According to r2SCAN+rVV10, Y₂GeTe₄ (R3̄m, No. 166) has a volume of the unit cell (hexagonal axes, 21 atoms) of 678.3 Å³ and a volume per atom of 32.30 Å³.